| formula | space group | functional | electrons per atom (filled shells, Zr 4d) | electrons per atom (filled shells, Te 5s) | band centre from the valence band top (filled shells, Te 5s) [eV] | electrons per atom (filled shells, Te 5p) | band centre from the valence band top (filled shells, Te 5p) [eV] | electrons per atom (filled shells, Cl 3p) |
|---|---|---|---|---|---|---|---|---|
| Cl6Te6Zr | #57 | r2SCAN+rVV10 | 2.4 | 1.9 | -10.97 | 3.8 | -2.72 | 5.5 |